First-principles data

With DFT-r2SCAN, we obtain for ZrMoN [P4/nmm, No. 129] (at 12 GPa) a unit-cell parameter a of 3.171 angstrom, a lattice parameter c of 7.693 angstrom, a theoretical density of 8.637 g/cm3, an average nearest-neighbor distance ⟨d_NN⟩ of 2.190 angstrom, a shortest N–neighbor distance in the first coordination shell of 2.165 angstrom and a largest N–ligand distance in the first coordination shell of 2.249 angstrom.